Task: estimate the GAM result for gold incorporated on the platinum sublattice (site 1 of 3) in Pt3Si (No. 12) (on 1 of 24 sublattice sites) (remark: doubtful: it includes the strain energy of another functional's geometry).
Answer: substitutional energy 1.14 eV

Task: estimate the r2SCAN+rVV10 result for Cmc21 Si2N2O(010) on R-3c TeO3(0001), fit 3.
Answer: work of interfacial separation 2.91 J/m^2, minimum distance across the interface d_min 1.41 Å and potential step due to the interface dipole -1.27 eV

Q: What does PBEsol + spin-orbit coupling give for TiGeSb (No. 129)?
A: The a-axis resistivity at 300 K is 17 μΩ·cm and the electrical resistivity along the c axis at 300 K is 63 μΩ·cm.

Q: What does EAM (force field) give for Fe6Co(110) surface (No. 139) (d_slab = 5.9 Å)?
A: The surface energy γ is 1.53 J/m^2.

Q: What does r2SCAN give for CuWO4 (No. 2) (at a temperature of 300 K)?
A: The percentage ratio of third-order to harmonic forces under classical thermal sampling is 15, the percentage of the inverse lifetime of heat-carrying phonons due to four-phonon collisions is 10 and the percent of lattice heat conduction due to interband phonon tunneling is 4.

Q: What does HSE06 give for Tl2BaThSe4 (No. 10)?
A: The theoretical direct band gap is 1.83 eV, the theoretical E_g (with SOC) is 1.69 eV and the theoretical direct band gap with SOC is 1.72 eV.

Q: What does r2SCAN+SOC give for molybdenum incorporated on the yttrium sublattice (site 2 of 2) in YSi3 (No. 139) (6.25% Mo substitution)?
A: The density of states N(E) averaged over approximately E_F ± 0.4 eV is 0.333 states/eV per atom.

Task: estimate the r2SCAN result for LiAcIr2Ga2 (No. 164).
Answer: imaginary part of the interband dielectric function at 3 eV 9.5 and imaginary part of the interband dielectric function at 5 eV 5.4